Calculated properties

| Compound | Space group | Functional | Result |
|---|---|---|---|
| V2GaO4 | I4_1/amd | r²SCAN+U | largest altermagnetic splitting 0.33 eV; mean altermagnetic splitting 0.060 eV |
| rhodium diselenide | Pnma | DFT-r2SCAN | bulk over shear modulus 2.13; longitudinal sound speed 4.75 km/s; transverse sound speed 2.55 km/s; mean sound speed 2.85 km/s; Debye temperature 315 K; minimum lattice thermal conductivity 0.75 W/(m K) |
| HgMg3O2F4 | Ibca | DFT-HSE06 | theoretical least direct gap 5.17 eV; density 5.11 g/cm³; energy above competing phases 100 meV/atom |
| NiRh2ZnC | P4/mmm | DFT-r2SCAN | reflectance (450 nm) 51 %; reflectance (550 nm) 59 %; reflectance (633 nm) 60 %; reflectance (650 nm) 61 % |